Calculated properties

When In₂STe₄ in No. 12 is calculated with rev-vdW-DF2 (remark: doubtful: the cell and its end members may not have kept one structure), the excess enthalpy over a mechanical mixture of C2/m In₂Te₅ and C2/m In₂S₅ is 91.81 meV per atom.